First-principles data

crystal & symmetry & method & total magnetic moment per atom [μB/atom] \\
\hline
tetragonal KNaLaTaO$_{5}$ & P4/nmm, no. 129 & r2SCAN & 0.0 \\
Na3TaO4 & Pmn21 & r2SCAN & 0.0 \\
monoclinic TaNbSe$_{6}$ & P2$_{1}$/m, no. 11 & r2SCAN+rVV10 & 0.0 \\
triclinic C$_{3}$HSe & P$\bar{1}$, no. 2 & r2SCAN+D4 & 0.0 \\